P213 ZrOS(110) on P63/mmc WS2(0001) | r²SCAN+rVV10 with HSE06 band edges | valence band offset of ZrOS with respect to WS2: -1.52 eV | conduction band offset of ZrOS with respect to WS2: 0.46 eV
film of Ar(111) (Fm-3m) on SnO2(100) (P42/mnm) | r²SCAN+rVV10 with HSE06 band edges | valence band offset of Ar with respect to SnO2: -1.83 eV | conduction band offset of Ar with respect to SnO2: 5.72 eV
film of Ga2AsP(001) (P-4m2) [zincblende (100)] on CuBr(100) (F-43m), coincidence cell 2 | r²SCAN+rVV10 with HSE06 band edges (remark: not checked against measurements) | valence band offset of Ga2AsP with respect to CuBr: 0.96 eV | conduction band offset of Ga2AsP with respect to CuBr: 0.54 eV
Ia-3 La2O3(110) on Fddd Sc2Se3(001) | r²SCAN+rVV10 with HSE06 band edges | valence band offset of La2O3 with respect to Sc2Se3: -1.74 eV | conduction band offset of La2O3 with respect to Sc2Se3: 1.92 eV
film of CdSiAs2(110) (I-42d) on GaAs(110) (F-43m) | r²SCAN+rVV10 with HSE06 band edges (remark: not checked against measurements) | valence band offset of CdSiAs2 with respect to GaAs: -0.21 eV | conduction band offset of CdSiAs2 with respect to GaAs: -0.06 eV
film of CdSe(11-20) (P63mc) on CuGaSe2(101) (I-42d) | r²SCAN+rVV10 with HSE06 band edges | valence band offset of CdSe with respect to CuGaSe2: -0.650 eV | conduction band offset of CdSe with respect to CuGaSe2: -0.556 eV
film of Si3Ge(112) (P-4m2) [diamond structure (110)] on RuTe2(110) (Pa-3) | r²SCAN+rVV10 with HSE06 band edges | valence band offset of Si3Ge with respect to RuTe2: 0.85 eV | conduction band offset of Si3Ge with respect to RuTe2: 0.97 eV
film of PbSe(100) (Fm-3m) on AgSbF6(100) (Ia-3) | r²SCAN+rVV10 with HSE06 band edges | valence band offset of PbSe with respect to AgSbF6: 3.11 eV
film of TiO2(112) (I41/amd) on SiGe(110) (F-43m) | r²SCAN+rVV10 with HSE06 band edges | valence band offset of TiO2 with respect to SiGe: -3.29 eV | conduction band offset of TiO2 with respect to SiGe: -0.71 eV
film of GaAs(100) (F-43m) on ZnAs2(100) (P21/c) | r²SCAN+rVV10 with HSE06 band edges | valence band offset of GaAs with respect to ZnAs2: -0.273 eV | conduction band offset of GaAs with respect to ZnAs2: 0.153 eV
film of AlInAs2(112) (P-4m2) [zincblende (110)] on WS2(0001) (P63/mmc) | r²SCAN+rVV10 with HSE06 band edges | valence band offset of AlInAs2 with respect to WS2: 0.10 eV | conduction band offset of AlInAs2 with respect to WS2: 0.00 eV
film of HfO2(111) (Fm-3m) on BaMg2Sb2(0001) (P-3m1) | r²SCAN+rVV10 with HSE06 band edges | valence band offset of HfO2 with respect to BaMg2Sb2: -3.90 eV | conduction band offset of HfO2 with respect to BaMg2Sb2: 0.367 eV